Computed values

Crystal; Space group; Theory; Result
tetragonal Ir3 V2 Zn1; P4/mmm, no. 123; PBEsol; "volume of the conventional unit cell 81.13 Å³; number of atoms in the cell 6"
triclinic Li4 O5 Te1; P1̄, no. 2; SevenNet-0 (machine-learned potential); volume of the conventional unit cell (Z = 2) 191.7 Å³
tetragonal Ag5 Rh4; I4/mmm, no. 139; PET-OMAD-S (machine-learned potential); volume of the conventional unit cell (18 atoms) 272.7 Å³
orthorhombic O3 Pb1 Rb2; Pnma, no. 62; r2SCAN; "volume of the conventional unit cell 488.9 Å³; number of atoms in the cell 24; volume per atom 20.37 Å³"
tetragonal Al2 Co2 Fe1 Pt1 Ti2; P4̄m2, no. 115; PBEsol; volume of the conventional unit cell (8 atoms) 101.4 Å³
hexagonal ZrN (zirconium nitride); P6₃/mmc, no. 194; PBE; "volume of the conventional unit cell (Z = 2) 48.49 Å³; volume per atom 12.12 Å³"
monoclinic Ge6 Pb1 Si4 Sn1; Cm, no. 8; PBEsol; "volume of the conventional unit cell 569.1 Å³; number of formula units Z 2; volume per atom 23.71 Å³"
trigonal Al2 As1 B6 P7; P3m1, no. 156; PET-OMAD-S (machine-learned potential); "volume of the conventional unit cell 216.7 Å³; number of atoms in the cell 16"
PtSnSe; Pca21; PBE; volume of the conventional unit cell (Z = 4) 257.8 Å³
Ca2CoZnO6; C2/m; r2SCAN; "volume of the conventional unit cell 215.9 Å³; number of formula units Z 2; volume per atom 10.79 Å³"
hexagonal Ni2In; P63/mmc; PBE; "volume of the conventional unit cell 84.45 Å³; number of formula units Z 2; volume per atom 14.07 Å³"
tetragonal K1 O5 S2 Ti2 Y2; P4/mmm, no. 123; r2SCAN; "volume of the conventional unit cell 204.1 Å³; number of formula units Z 1"
monoclinic Al1 Cu2 Ga1 Se4; Pc, no. 7; r2SCAN; "volume of the conventional unit cell 347.8 Å³; number of formula units Z 2"
BaMnTaO5; C2/m; r2SCAN+U; "volume of the conventional unit cell 1626 Å³; number of formula units Z 16"
hexagonal Ba1 P1 Pt1; P6̄m2, no. 187; r2SCAN+rVV10; volume of the conventional unit cell (Z = 1) 71.73 Å³
tetragonal Ge2 La1 Pt1 Sn1; I4mm, no. 107; r2SCAN+SOC; "volume of the conventional unit cell 221.3 Å³; number of formula units Z 2"
hexagonal Cu2 La1; P6/mmm, no. 191; PBE+D3(BJ); volume of the conventional unit cell (Z = 1) 59.46 Å³
rhombohedral S1 Y2; R3̄m, no. 166; r2SCAN; "volume of the conventional unit cell (hexagonal axes) 234.3 Å³; number of atoms in the cell 9"
orthorhombic Re1 S2 Sn1 Te2; Imm2, no. 44; SevenNet-l3i5 (machine-learned potential); "volume of the conventional unit cell 684.8 Å³; number of formula units Z 4; volume per atom 28.53 Å³"
rhombohedral Pb4 S1 Se3; R3̄m, no. 166; r2SCAN; "volume of the conventional unit cell (hexagonal axes) 689.8 Å³; number of atoms in the cell 24"
monoclinic Hf₃N₄ (hafnium(IV) nitride); C2/m, no. 12; PET-MAD-S 1.6 (machine-learned potential); volume of the conventional unit cell (14 atoms) 182.4 Å³
GeHf2N4; R3m; SevenNet-0 (machine-learned potential); volume of the conventional unit cell (hexagonal axes, Z = 6) 519.4 Å³
orthorhombic Eu1 Ga3 Pd1; Cmcm, no. 63; PBE+U; "volume of the conventional unit cell (20 atoms) 409.6 Å³; volume per atom 20.48 Å³"
orthorhombic Ni3 O2; Cmcm, no. 63; r2SCAN; "volume of the conventional unit cell 209.1 Å³; number of atoms in the cell 20; volume per atom 10.46 Å³"